First-principles data

With PBE, we obtain for FeCoPtNi (P4/mmm, No. 123) (remark: another spin order may be lower) a M_tot of 5.41 μB per formula unit.
With r2SCAN, we obtain for La3TiIn12 (P4/mmm, No. 123) a M_tot of 0.00 μB per formula unit.
Calculations on Cs2CuPdCl6 (I4/mmm, No. 139) with r2SCAN+U+rVV10 yield a M_tot of 0.00 μB per formula unit.
Calculations on ScTaO3F2 (Pc, No. 7) with r2SCAN yield a M_tot of 0.00 μB per formula unit.
With r2SCAN+rVV10, we obtain for RaBaFe2O5 (C2, No. 5) a M_tot of 0.00 μB per formula unit.
With r2SCAN, we obtain for TiFeP (P-62m, No. 189) a M_tot of 0.00 μB per formula unit.
With r2SCAN, we obtain for WN2 (P4_2/mnm, No. 136) a M_tot of 0.00 μB per formula unit.
With HSE06, we obtain for ZnBe3Se4 (R3m, No. 160) a M_tot of 0.00 μB per formula unit.
With r2SCAN, we obtain for Ni3GaAlSi4 (Imm2, No. 44) a M_tot of 0.00 μB per formula unit.
With LDA, we obtain for CuCdZn4O6 (R3, No. 146) (remark: another spin order may be lower) a M_tot of 1.00 μB per formula unit.
With HSE06, we obtain for Sc4LiCu (Cmmm, No. 65) (remark: another spin order may be lower) a M_tot of 2.41 μB per formula unit.
With rev-vdW-DF2, we obtain for ZnCuSn6O8 (I4mm, No. 107) a M_tot of 0.29 μB per formula unit.
With r2SCAN, we obtain for Y4N2SF2 (R-3m) a M_tot of 0.00 μB per formula unit.
With PBE, we obtain for NiFe (P4/mmm, No. 123) a M_tot of 3.13 μB per formula unit.
Calculations on AgCuF3 (P-1, No. 2) with r2SCAN yield a M_tot of 0.00 μB per formula unit.
Calculations on eulytine (Bi4Si3O12) with r2SCAN yield a M_tot of 0.00 μB per formula unit.
With r2SCAN, we obtain for Y2CuAu3 (Cm, No. 8) a M_tot of 0.00 μB per formula unit.
With PBEsol, we obtain for VCo2 (C2/m, No. 12) (remark: another spin order may be lower) a M_tot of 1.22 μB per formula unit.
With r2SCAN+rVV10, we obtain for NiPd2Au2 (I4/mmm, No. 139) a M_tot of 0.00 μB per formula unit.
Calculations on URu2Si2 (I4/mmm, No. 139) with HISS (remark: not the ground state) yield a M_tot of 2.05 μB per formula unit.
Calculations on Gd3CoSn (Pm-3m) with r2SCAN (remark: another spin order may be lower) yield a M_tot of 22.46 μB per formula unit.
Calculations on TiOsFeAl (F-43m, No. 216) with PBEsol+SOC (remark: another spin order may be lower) yield a M_tot of 0.75 μB per formula unit.
Calculations on Na2HgTe2 (Ibam, No. 72) with r2SCAN+rVV10 yield a M_tot of 0.00 μB per formula unit.
With r2SCAN, we obtain for beta-Rb2C2O4 a M_tot of 0.00 μB per formula unit.